Simulation summary

the iron molybdenum germanide Fe$_3$Mo$_3$Ge$_2$ (R32) was studied in HSE06 hybrid DFT (remark: doubtful), where its unit cell volume (hexagonal axes, 24 atoms) equals 343.5 Å³.
Sc$_2$Fe$_3$Co intermetallic (R-3m) was studied in DFT (PBE), where its unit cell volume (hexagonal axes, 18 atoms) equals 255.2 Å³ and its volume per atom equals 14.18 Å³.
KLi2NpI6 (R3) was studied in r2SCAN+rVV10, where its unit cell volume (hexagonal axes) equals 1130 Å³ and its number of formula units Z equals 3.
Within r2SCAN meta-GGA, ZrWSi (Fmmm) is found to have a unit cell volume (Z = 8) of 391.2 Å³.